Formula; Space group; Method; Remark; Total spin moment per formula unit [μB]
Mn3NiC; Pm-3m; r²SCAN; -; 0.00
YSi5; Pm; r²SCAN; -; 0.00
TiTaO4; I-4m2; r²SCAN; -; 0.81
Ti3VMo; R3m; r²SCAN; -; 0.00
CrAu7Bi; R3m; r²SCAN; the magnetic order is undecided; 4.53
Ir8Rh2Co; C2/m; r2SCAN-L; other calculations of this phase find no net moment; 1.5
NbV2C; Cmcm; r²SCAN; -; 0.00
Nb2MoVS8; Pmm2; HSE06+D3(BJ); another spin order may be lower; 2.59
Li3NdBi2; P-3m1; HSE; other calculations of this phase find no net moment; 3.35
Co2GaAl; Fm-3m; r²SCAN; -; 0.00
KHf7TaC2N8; Pm; r²SCAN; -; 0.00
ErH2(BH4); Pban; r2SCAN+rVV10; 4f moments left out; 0.00